Simulation summary

According to DFT-r2SCAN, Bi2Cu2O2TeSe (P4mm) has a distance to the next valence band of 0.44 eV. According to r2SCAN + spin-orbit coupling, Ag2CuPO4 (P1) (remark: The undoped crystal's own electrons and holes change the coefficient by 10 μV/K or more up to 10¹⁹ per cm³ at 600 K and up to 10²⁰ at 900 K, and the second set's often at heavier doping and lower temperature too. Those values, of which some even have their sign reversed, hang on the gap, and on giving electrons and holes the same relaxation time. r2SCAN usually makes a gap too narrow. HSE06 gives these bands a gap of 1.60 eV) has a undoped carriers of each sign (600 K) of 4e+17 per cm³ and a undoped carriers of each sign (900 K) of 6.1e+18 per cm³. At the revM11 level, SrN6 (P2_1/m) (+0.5% uniaxial strain along [100]) shows an onset of strong absorption (10 per μm) of 10.69 eV, a reflectance at 589 nm of 5.779 %, a refractive index at 589 nm of 1.633, an extinction coefficient at 589 nm of 0.000, a refractive index at 193 nm of 1.753 and an extinction coefficient at 193 nm of 0.000. According to SevenNet-l3i5 (machine-learned potential), the (110) surface of Mg4HfAg5 (P4/mmm) (9.0 Å film) has a surface energy of 0.8 J/m2.